First-principles data

When Ni5SbTe2 (space group #139) is calculated with r2SCAN+rVV10, the heat of formation is -0.19 eV/atom.
We ran r2SCAN+rVV10 on C10H28Cl4P4Si (space group #2) and found that its energy above the ground-state hull is 34 meV per atom, its atomization energy per atom is 3.87 eV/atom and its ρ_calc is 1.46 g/cm^3.
We ran r2SCAN+rVV10 on SrZrBr6 (space group #12) and found that its energy above the ground-state hull is 41 meV per atom, its atomization energy per atom is 3.96 eV/atom and its ρ_calc is 4.04 g/cm^3.
When CoRh2Pt5 (space group Fmmm) is calculated with r2SCAN, the Co atomic magnetic moment μ(Co) is 2.31 μB and the Rh atomic magnetic moment μ(Rh) is 1.03 μB.
When La5TiIn2N2 (space group #139) is calculated with HSE06, the polycrystalline shear modulus in the Voigt-Reuss-Hill approximation is 47.67 GPa, the polycrystalline Young's modulus (Hill) is 118.2 GPa, the elastic stiffness constant C11 is 119.5 GPa, the elastic stiffness constant C12 is 47.87 GPa, the elastic stiffness constant C13 is 51.32 GPa and the elastic stiffness constant C33 is 142.6 GPa.
We ran r2SCAN on ScZr2Ni4Ge2Si2 (space group #71) (remark: metallic, and in good metals electrons carry most of the heat) and found that its bulk-to-shear modulus ratio is 1.57, its compressional wave velocity is 6.58 km/s, its transverse elastic wave velocity vt is 3.86 km/s, its Debye sound velocity vD is 4.28 km/s, its characteristic Debye temperature Θ is 522 K and its minimum lattice thermal conductivity κ_min is 1.3 W/mK.
We ran BLYP on GdRh (space group Pm-3m) and found that its heat of formation is -0.90 eV/atom. In the lab, it shows a formation enthalpy of -140 kJ/mol (298 K, high temperature calorimetry).
When the complex formed by a fluorine dopant on an oxygen site and interstitial oxygen in hexagonal La2O3 is calculated with PBE0 (remark: the host may rearrange around F_O–O_i(-3)), the binding energy of the complex (positive = bound) for (F_O-O_i)^{-3} formed from F_O^{-1} + O_i^{-2} is 1.09 eV.
When MgSe (space group #59) is calculated with r2SCAN+rVV10 shifted to the HSE06 gap, the n (E ∥ a, λ = 589 nm) is 2.12, the RI at 589 nm (along b) is 2.15 and the real part of the refractive index for E ∥ c at 589 nm is 2.10. In experiments on MgSe (phase not stated), the refractive index is 2.44 (at 589 nm).
When PtCdAg2 (space group #187) is calculated with SOGGA, the heat of formation is -0.01 eV/atom.
When MgHF (space group #31) is calculated with r2SCAN, the effective mass of holes in the c direction is 0.81 m_e, the a-axis hole effective mass is 1.5 m_e and the b-axis hole mass mh,b is 5.2 m_e.
We ran r2SCAN shifted to the HSE06 gap on LiAgTe (space group #216) and found that its refractive index n (λ → ∞) is 2.68, its optical dielectric constant is 7.19, its refractive index at 589 nm is 3.00, its direct absorption edge (α = 1 μm⁻¹) is 1.65 eV, its computed absorption edge offset above Eg is 0.03 eV and its direct absorption edge (α = 10 μm⁻¹) is 2.69 eV.
When Zr2Co (space group #140) is calculated with r2SCAN, the average vibrational frequency of the zirconium atoms is 138 cm⁻¹ and the average vibrational frequency of the cobalt atoms is 158 cm⁻¹.
When NiGa (space group #191) is calculated with r2SCAN, the reflectivity at 450 nm is 52 %, the reflectivity at 550 nm is 60 %, the reflectivity at 633 nm is 65 % and the reflectivity at 650 nm is 65 %.
We ran r2SCAN+rVV10 with HSE06 band edges on a bilayer with ZnPS3 on top of In2Se3-up and found that its conduction band offset ΔEc (positive if lower in In2Se3-up) is 2.03 eV.
When CsCrSnCl6 (space group P312) is calculated with r2SCAN+U+rVV10, the mean combined spin moment of each Cr atom and the polarization it induces is 3 μB.
We ran r2SCAN on Cu2NiTi3S8 (space group #166) and found that its abs(CQ) for Ni is 2.62 MHz, its Ni NQR frequency ν_NQR (highest line) is 1.31 MHz, its EFG Vzz (Ti) is 1.78 ×10²¹ V/m², its ηQ(Ti) is 0.56, its abs(CQ) for Ti is 10.6 MHz and its Ti NQR frequency ν_NQR (highest line) is 2.20 MHz.
We ran r2SCAN on Hf2ZrCo2Pd2As4 (space group #6) and found that its stiffness coefficient c46 is 9.0 GPa.
When LiSrAlF6 (space group #14) is calculated with r2SCAN, the bulk-to-shear modulus ratio is 2.02, the compressional wave velocity is 4.59 km/s, the transverse elastic wave velocity vt is 2.51 km/s, the Debye sound velocity vD is 2.79 km/s, the characteristic Debye temperature Θ is 364 K and the minimum lattice thermal conductivity κ_min is 1.0 W/mK.
We ran r2SCAN on a palladium dopant on a phosphorus site (site 1 of 4) in beta-ZnP2 (1/32 substitution) and found that its energy of substitution is 1.59 eV.
We ran HSE06 on the complex formed by a beryllium dopant on a gallium site and a hydrogen interstitial defect in zinc-blende GaSb (space group #216) (remark: at or just beyond a band edge in HSE06) and found that its ε(0/-2) − Ev is 0.85 eV and its Ec − ε(0/-2) is -0.10 eV.
We ran r2SCAN+rVV10 with HSE06 band edges on a hydrogen interstitial defect in double perovskite Cs2NaErCl6 and found that its ZPL energy for hole capture by the -1 charge state is 3.47 eV, its relaxation energy for hole capture in charge state -1 is 1.53 eV, its avg. phonon energy (h⁺ capture at q = -1) is 40 meV, its lower bound on the HR factor for hole capture at charge -1 is 38.5, its classical barrier ΔEb for non-radiative hole capture in the -1 charge state is 0.62 eV and its vertical emission energy for radiative hole capture by the -1 state is 1.94 eV.
We ran r2SCAN+rVV10 on TiSi(001) [Pnma] on a HfSe3(001) [P21/m] substrate and found that its shortest film–substrate distance is 2.48 Å and its interfacial dipole energy is -0.964 eV.
When Sr2CoOsO6(100) surface (space group #87) (film 5.5 angstroms in thickness) is calculated with r2SCAN, the surface energy σ is 1.17 J/m^2.
We ran PBEsol+DMFT at 600 K with a fixed double counting on Ni5Pd2Cu (space group #123) (double counting: fixed, bands: pbesol, kelvin: 600) and found that its proportion of states on the magnetic ions at the poorer edge of the DMFT band gap, defined as 0 if the gap is absent or set by a broad band is 0.00 %.
When Sc2Ir (space group Pnma) is calculated with r2SCAN, the average Bader volume of Sc is 11.9 Å³ and the average Bader volume of Ir is 36.0 Å³.
We ran r2SCAN shifted to the HSE06 gap on RaTi(BO3)2 (space group #166) and found that its refractive index at 589 nm (E ⊥ c) is 1.99 and its real part of the refractive index for E ∥ c at 589 nm is 1.85.
When Zr3Al3C5(0001) [P63/mmc] on a Bi2Te2Se(0001) [R-3m] substrate is calculated with r2SCAN+rVV10, the shortest film–substrate distance is 2.70 Å.
When a MoP(10-11) [P-6m2] contact to VFeSb(110) [F-43m] is calculated with r2SCAN+rVV10 with HSE06 band edges (remark: this method failed a lab check: a barrier's change between two metals on one substrate), the n-type Schottky barrier height is 0.566 eV and the p-type Schottky barrier height is 0.879 eV.
When Ti2Nb2C3 (space group #166) is calculated with optB86b-vdW, the mean density of states in a window of roughly ±0.2 eV centred on EF is 0.483 states/eV per atom.
We ran r2SCAN on TaVGeC (space group #187) and found that its interband ε2 at 3 eV is 14 and its interband ε2 at 5 eV is 13.
We ran r2SCAN on CrCoPt2 (space group #123) and found that its stiffness coefficient c11 is 303 GPa, its stiffness coefficient c12 is 138 GPa, its stiffness coefficient c13 is 148 GPa, its stiffness coefficient c33 is 306 GPa, its stiffness coefficient c44 is 137 GPa and its stiffness coefficient c66 is 146 GPa.